When the O self-interstitial in triclinic dimagnesium diborate is calculated with r2SCAN with HSE06 band edges, the number of unpaired spins in charge state +1 is 1, the number of unpaired spins in charge state 0 is 0.00, the number of unpaired spins in charge state -1 is 1 and the number of unpaired spins in charge state -2 is 0.00.
We ran r2SCAN+rVV10 with HSE06 band edges on Cl on O's site in C4H4BrN2NaO3 (C2/c) (site 8f at 0.15 0.36 0.86) and found that its number of unpaired spins in charge state +1 is 0.00, its number of unpaired spins in charge state 0 is 1 and its number of unpaired spins in charge state -1 is 0.00.
When the F self-interstitial in cubic PdRb$_2$F$_6$ (Fm$\bar{3}$m, no. 225) is calculated with r2SCAN with HSE06 band edges, the number of unpaired spins in charge state 0 is 1 and the number of unpaired spins in charge state -1 is 0.00.
We ran r2SCAN with HSE06 band edges on Eu on Li's site in LiAuF4 (C2/c) and found that its number of unpaired spins in charge state +2 is 6, its number of unpaired spins in charge state +1 is 7 and its number of unpaired spins in charge state 0 is 8.
When Li on Cd's site in Mg5CdO6 (C2/m) is calculated with r2SCAN with HSE06 band edges (remark: further charges may be stable), the number of unpaired spins in charge state 0 is 1 and the number of unpaired spins in charge state -1 is 0.00.
We ran r2SCAN with HSE06 band edges on the F self-interstitial in monoclinic zirconium(IV) fluoride (P2$_1$/c, no. 14) and found that its number of unpaired spins in charge state +1 is 0.00, its number of unpaired spins in charge state 0 is 1 and its number of unpaired spins in charge state -1 is 0.00.
We ran r2SCAN with HSE06 band edges on Sb on Te's site in Rb2In2(Te4O10)(TeO3)2 (P-1) (site 2i at 0.22 0.51 0.92) and found that its number of unpaired spins in charge state +1 is 0.00, its number of unpaired spins in charge state 0 is 1 and its number of unpaired spins in charge state -1 is 0.00.
We ran r2SCAN with HSE06 band edges on Li incorporated on the Sr sublattice in cubic Sr$_3$BaF$_8$ (Pm$\bar{3}$m, no. 221) and found that its number of unpaired spins in charge state +1 is 0.00, its number of unpaired spins in charge state 0 is 1 and its number of unpaired spins in charge state -1 is 0.00.
When a missing Ge atom in diopside-type MgCaGe$_2$O$_6$ is calculated with r2SCAN with HSE06 band edges, the number of unpaired spins in charge state -4 is 0.00.
We ran r2SCAN with HSE06 band edges on O incorporated on the N sublattice in tetragonal BeZnGe$_2$N$_4$ (I$\bar{4}$, no. 82) and found that its number of unpaired spins in charge state +1 is 0.00, its number of unpaired spins in charge state 0 is 1 and its number of unpaired spins in charge state -1 is 0.00.
When a missing Bi atom in ullmannite-type IrBiSe is calculated with r2SCAN with HSE06 band edges, the number of unpaired spins in charge state +1 is 0.00, the number of unpaired spins in charge state 0 is 1 and the number of unpaired spins in charge state -1 is 2.
We ran r2SCAN with HSE06 band edges on B incorporated on the Si sublattice in orthorhombic antiperovskite Ca$_3$SiO (Pnma, no. 62) and found that its number of unpaired spins in charge state 0 is 1 and its number of unpaired spins in charge state -1 is 0.00.
When a missing Bi atom in triclinic V$_4$Bi$_6$CaO$_{20}$ (P$\bar{1}$, no. 2) (site 2i at 0.35 0.13 0.52) is calculated with r2SCAN with HSE06 band edges, the number of unpaired spins in charge state +2 is 1, the number of unpaired spins in charge state +1 is 0.00 and the number of unpaired spins in charge state -3 is 0.00.
We ran r2SCAN with HSE06 band edges on an Y antisite on the Cs site in monoclinic Cs$_3$YP$_2$O$_8$ (P2$_1$, no. 4) (site 2a at 0.33 0.6 0.96) (remark: further charges may be stable) and found that its number of unpaired spins in charge state +2 is 0.00, its number of unpaired spins in charge state +1 is 1 and its number of unpaired spins in charge state 0 is 0.00.
When a missing Zn atom in tetragonal ZnCdMg$_6$O$_8$ (P4/mmm, no. 123) is calculated with r2SCAN with HSE06 band edges (remark: further charges may be stable), the number of unpaired spins in charge state -1 is 1 and the number of unpaired spins in charge state -2 is 0.00.
When Cl on O's site in LuNbO4 (P2/c) (site 4g at 0.25 0.07 0.59) is calculated with r2SCAN with HSE06 band edges (remark: further charges may be stable), the number of unpaired spins in charge state +1 is 0.00 and the number of unpaired spins in charge state 0 is 1.
We ran r2SCAN+rVV10 with HSE06 band edges on a Te antisite on the Hg site in orthorhombic CdHgTe$_2$ (Pmn2$_1$, no. 31) and found that its number of unpaired spins in charge state +2 is 0.00, its number of unpaired spins in charge state +1 is 1 and its number of unpaired spins in charge state 0 is 0.00.
When Ba incorporated on the C sublattice in 4H-carborundum (site 2b at 1/3 2/3 0.44) is calculated with r2SCAN with HSE06 band edges (remark: further charges may be stable), the number of unpaired spins in charge state +3 is 1, the number of unpaired spins in charge state +2 is 2, the number of unpaired spins in charge state 0 is 2, the number of unpaired spins in charge state -1 is 1 and the number of unpaired spins in charge state -2 is 0.00.
We ran r2SCAN+rVV10 with HSE06 band edges on a missing Br atom in tetragonal praseodymium oxide bromide (P4/nmm, no. 129) and found that its number of unpaired spins in charge state +1 is 0.00, its number of unpaired spins in charge state 0 is 1 and its number of unpaired spins in charge state -1 is 0.00.
When the N self-interstitial in rhombohedral ZrMgN$_2$ (R$\bar{3}$m, no. 166) is calculated with r2SCAN with HSE06 band edges (remark: further charges may be stable), the number of unpaired spins in charge state +3 is 0.00, the number of unpaired spins in charge state +2 is 1, the number of unpaired spins in charge state +1 is 2 and the number of unpaired spins in charge state -1 is 0.00.
When a missing Y atom in X1-yttrium oxyorthosilicate (site 4e at 0.03 0.13 0.23) is calculated with r2SCAN with HSE06 band edges, the number of unpaired spins in charge state -2 is 1 and the number of unpaired spins in charge state -3 is 0.00.
When Cl on O's site in BiB3O6 (Pca21) (site 4a at 0.21 0.31 0.54) is calculated with r2SCAN with HSE06 band edges (remark: further charges may be stable), the number of unpaired spins in charge state +1 is 0.00 and the number of unpaired spins in charge state 0 is 1.
We ran r2SCAN with HSE06 band edges on Fe incorporated on the Hf sublattice in hafnium zirconate (Cmmm, no. 65) and found that its number of unpaired spins in charge state +1 is 3, its number of unpaired spins in charge state 0 is 4, its number of unpaired spins in charge state -1 is 5, its number of unpaired spins in charge state -2 is 4 and its number of unpaired spins in charge state -3 is 3.
We ran r2SCAN+rVV10 with HSE06 band edges on a Mo antisite on the S site in 2H-moly disulfide (remark: The perfect crystal gains by a distortion that a defect or a carrier set off in another calculation, so it is probably unstable at 0 K, and these numbers are for the undistorted form) and found that its number of unpaired spins in charge state +1 is 1 and its number of unpaired spins in charge state 0 is 2.